Computed values

Compound  Space group  Method  Magnetic moment [μB per formula unit]
Co2OsSi  F-43m  r²SCAN  3.45
V<sub>3</sub>NiGa<sub>4</sub>  Pmn2<sub>1</sub>  r²SCAN  0.00
Zr2Si  I4/mcm  r²SCAN+rVV10  0.00
CsCuNi<sub>2</sub>S<sub>4</sub>  Cmmm  r²SCAN  0.00